DFT results

crystal & method & W$_{sep}$ [J/m²] & minimum atom–atom distance between film and substrate [angstrom] & interface dipole [eV] \\
\hline
Fm-3m PbSe(111) on F-43m InP(111)A, fit 4 & r2SCAN+rVV10 & 0.624 & 2.70 & -0.282 \\